Simulation summary

1. CuMg2InS4 (I-42m, tetragonal): r2SCAN+SOC intrinsic thermopower at 900 K -726 μV K⁻¹
2. Zr3Pd4Bi4 (I-42m, tetragonal): r2SCAN+SOC (remark: The undoped crystal's own electrons and holes change the coefficient by 10 μV/K or more up to 10¹⁹ per cm³ at 600 K and up to 10²⁰ at 900 K, and the second set's often at heavier doping and lower temperature too. Those values, of which some even have their sign reversed, hang on the gap, and on giving electrons and holes the same relaxation time. HSE06 gives these bands a gap of 0.54 eV) intrinsic Seebeck coefficient along the a axis at room temperature -178 μV K⁻¹, intrinsic Seebeck coefficient along the a axis at 600 K -74 μV K⁻¹, intrinsic Seebeck coefficient along the a axis at 900 K -61 μV K⁻¹, intrinsic S_cc(300 K) -554 μV K⁻¹, intrinsic S_cc(600 K) -314 μV K⁻¹, intrinsic S_cc(900 K) -252 μV K⁻¹
3. rhodium(III) bromide (C2/m, monoclinic): r2SCAN+SOC (remark: The undoped crystal's own electrons and holes change the coefficient by 10 μV/K or more up to 10¹⁸ per cm³ at 900 K, and the second set's often at heavier doping and lower temperature too. Those values hang on the gap, and on giving electrons and holes the same relaxation time. r2SCAN usually makes a gap too narrow. HSE06 gives these bands a gap of 2.49 eV) Seebeck coefficient α (undoped, direction of maximum σ, T = 900 K) -449 μV K⁻¹, thermoelectric power of the undoped crystal along its second-best conducting axis at 900 K 95 μV K⁻¹, thermopower S at 900 K (undoped, direction of third-highest electrical conductivity) -166 μV K⁻¹
4. K2Mg5Sn3 (I4/mmm, tetragonal): r2SCAN+SOC (remark: The undoped crystal's own electrons and holes change the coefficient by 10 μV/K or more up to 10²¹ per cm³ at 300 K, up to 10²¹ at 600 K and up to 10²¹ at 900 K, and the second set's often at heavier doping and lower temperature too. Those values, of which some even have their sign reversed, hang on the overlap, and on giving electrons and holes the same relaxation time. r2SCAN can close a real gap. HSE06 gives these bands no gap) intrinsic Seebeck coefficient along the a axis at room temperature -1 μV K⁻¹, intrinsic Seebeck coefficient along the a axis at 600 K -31 μV K⁻¹, intrinsic Seebeck coefficient along the a axis at 900 K -47 μV K⁻¹, intrinsic S_cc(300 K) 66 μV K⁻¹, intrinsic S_cc(600 K) 49 μV K⁻¹
5. Ca2Bi2O2S3 (C2/m, monoclinic): r2SCAN+SOC intrinsic thermopower at 900 K -32 μV K⁻¹
6. Cu2InGaS4 (I-4, tetragonal): HSE06+SOC intrinsic Seebeck coefficient along the a axis at 900 K -588 μV K⁻¹, intrinsic S_cc(900 K) -545 μV K⁻¹
7. CdIn2GeN4 (I-42m, tetragonal): r2SCAN+SOC (remark: The undoped crystal's own electrons and holes change the coefficient by 10 μV/K or more up to 10¹⁹ per cm³ at 600 K and up to 10²⁰ at 900 K, and the second set's often at heavier doping and lower temperature too. Those values, of which some even have their sign reversed, hang on the gap, and on giving electrons and holes the same relaxation time. r2SCAN usually makes a gap too narrow. HSE06 gives these bands a gap of 1.16 eV) intrinsic thermopower at room temperature -608 μV K⁻¹, intrinsic thermopower at 600 K -281 μV K⁻¹, intrinsic thermopower at 900 K -181 μV K⁻¹
8. ThCu2Si2 (I4/mmm, tetragonal): r2SCAN+SOC (remark: The undoped crystal's own electrons and holes change the coefficient by 10 μV/K or more up to 10²¹ per cm³ at 300 K, up to 10²¹ at 600 K and up to 10²¹ at 900 K, and the second set's often at heavier doping and lower temperature too. Those values, of which some even have their sign reversed, hang on the overlap, and on giving electrons and holes the same relaxation time. r2SCAN can close a real gap) intrinsic thermopower at room temperature 3 μV K⁻¹, intrinsic thermopower at 600 K 2 μV K⁻¹, intrinsic thermopower at 900 K -3 μV K⁻¹
9. MgHgSi2As4 (I-4, tetragonal): r2SCAN+SOC (remark: The undoped crystal's own electrons and holes change the coefficient by 10 μV/K or more up to 10¹⁸ per cm³ at 900 K, and the second set's often at heavier doping and lower temperature too. Those values hang on the gap, and on giving electrons and holes the same relaxation time. r2SCAN usually makes a gap too narrow. HSE06 gives these bands a gap of 1.46 eV) intrinsic thermopower at 600 K -624 μV K⁻¹, intrinsic thermopower at 900 K -447 μV K⁻¹
10. Ba3V2Se8 (R-3m, rhombohedral): r2SCAN+SOC (remark: The undoped crystal's own electrons and holes change the coefficient by 10 μV/K or more up to 10¹⁸ per cm³ at 900 K, and the second set's often at heavier doping and lower temperature too. Those values hang on the gap, and on giving electrons and holes the same relaxation time. r2SCAN usually makes a gap too narrow. HSE06 gives these bands a gap of 1.50 eV) intrinsic Seebeck coefficient along the a axis at 600 K 680 μV K⁻¹, intrinsic Seebeck coefficient along the a axis at 900 K 483 μV K⁻¹
11. Ag2TeS3 (Cc, monoclinic): r2SCAN+SOC Seebeck coefficient α (undoped, direction of maximum σ, T = 900 K) -559 μV K⁻¹, thermoelectric power of the undoped crystal along its second-best conducting axis at 900 K -295 μV K⁻¹, thermopower S at 900 K (undoped, direction of third-highest electrical conductivity) -404 μV K⁻¹
12. RuSbAs (Pmn2_1, orthorhombic): r2SCAN+SOC (remark: The undoped crystal's own electrons and holes change the coefficient by 10 μV/K or more up to 10¹⁹ per cm³ at 600 K and up to 10²⁰ at 900 K, and the second set's often at heavier doping and lower temperature too. Those values hang on the gap, and on giving electrons and holes the same relaxation time. r2SCAN usually makes a gap too narrow. HSE06 gives these bands a gap of 0.72 eV) intrinsic S_cc(300 K) 407 μV K⁻¹, intrinsic S_cc(600 K) 255 μV K⁻¹, intrinsic S_cc(900 K) 180 μV K⁻¹
13. Zn2Sn2SbAs3 (C2, monoclinic): r2SCAN+SOC (remark: The undoped crystal's own electrons and holes change the coefficient by 10 μV/K or more up to 10¹⁸ per cm³ at 300 K, up to 10¹⁹ at 600 K and up to 10¹⁹ at 900 K, and the second set's often at heavier doping and lower temperature too. Those values, of which some even have their sign reversed, hang on the gap, and on giving electrons and holes the same relaxation time. r2SCAN usually makes a gap too narrow. HSE06 gives these bands a gap of 0.46 eV) Seebeck coefficient α (undoped, direction of maximum σ, T = 300 K) -100 μV K⁻¹, Seebeck coefficient α (undoped, direction of maximum σ, T = 600 K) -72 μV K⁻¹, Seebeck coefficient α (undoped, direction of maximum σ, T = 900 K) -73 μV K⁻¹, thermoelectric power of the undoped crystal along its second-best conducting axis at room temperature -152 μV K⁻¹, thermoelectric power of the undoped crystal along its second-best conducting axis at 600 K -102 μV K⁻¹, thermoelectric power of the undoped crystal along its second-best conducting axis at 900 K -103 μV K⁻¹
14. α-HgI2 (P42/nmc): r2SCAN+SOC intrinsic Seebeck coefficient along the a axis at 600 K -650 μV K⁻¹, intrinsic Seebeck coefficient along the a axis at 900 K -474 μV K⁻¹, intrinsic S_cc(600 K) -770 μV K⁻¹, intrinsic S_cc(900 K) -576 μV K⁻¹
15. silicon monosulfide (Cmc2_1, orthorhombic): HSE06+SOC intrinsic thermopower at 600 K -141 μV K⁻¹, intrinsic thermopower at 900 K -117 μV K⁻¹
16. In2Te3 (I41md): HSE06+SOC intrinsic Seebeck coefficient along the a axis at 900 K 8 μV K⁻¹, intrinsic S_cc(900 K) -451 μV K⁻¹